Simulation summary

Mn<sub>3</sub>PdAl<sub>4</sub> in Pmmm / r2SCAN meta-GGA / maximum spin moment within an atomic sphere 3.15 μ_B
CaPu2Se4 in I-42d / r2SCAN meta-GGA / electron band mass 19.00 m_e
MgDyAlPb<sub>2</sub> in P3m1 / N12 / enthalpy of formation -0.02 eV atom⁻¹
Ba<sub>3</sub>SrN<sub>2</sub>F<sub>2</sub> in Cm / r2SCAN meta-GGA (remark: signs depend on the cell's orientation) / linear EO (Pockels) coefficient r<sub>31</sub> -4.17 pm/V / linear EO (Pockels) coefficient r<sub>13</sub> -3.62 pm/V / linear EO (Pockels) coefficient r<sub>11</sub> 2.34 pm/V / linear EO (Pockels) coefficient r<sub>51</sub> 1.86 pm/V
kotoite (Mg<sub>3</sub>(BO<sub>3</sub>)<sub>2</sub>), N substitutional on O (N<sub>O</sub>), 4g site at (0.25, 0.68, 0) / r²SCAN with HSE06 band edges / zero-phonon line (ZPL) for electron capture at q = 0 4.32 eV / Franck–Condon shift for electron capture at charge 0 1.45 eV / average phonon energy for electron capture in charge state 0 99 meV / lower-bound Huang-Rhys factor for capture of an electron by the defect with charge 0 14.6 / classical NMP barrier (e⁻ capture, initial charge state 0) 1.42 eV / emission peak energy for radiative electron capture in charge state 0 2.87 eV
Ca<sub>2</sub>VO<sub>3</sub> in Immm / r²SCAN+U / rms displacement of Ca along the a axis at 298 K 0.065 Å / Ca rms displacement from equilibrium along b, ⟨u_b²⟩^(1/2), at 298 K 0.066 Å / u<sub>rms</sub>,∥c(Ca, 298 K) 0.068 Å / rms displacement of V along the a axis at 298 K 0.064 Å / V rms displacement from equilibrium along b, ⟨u_b²⟩^(1/2), at 298 K 0.071 Å / u<sub>rms</sub>,∥c(V, 298 K) 0.062 Å
TiCoPdAl in F-43m / r2SCAN meta-GGA / average partial charge on titanium by Bader partitioning 1.44 e / average partial charge on cobalt by Bader partitioning -0.94 e / average partial charge on palladium by Bader partitioning -2.01 e / average partial charge on aluminum by Bader partitioning 1.52 e
herzenbergite (SnS), +3% isotropic strain within the (001) plane / HSE06 hybrid DFT / lowest ω<sub>opt</sub>(Γ) (< 0 if imaginary) 32.45 1/cm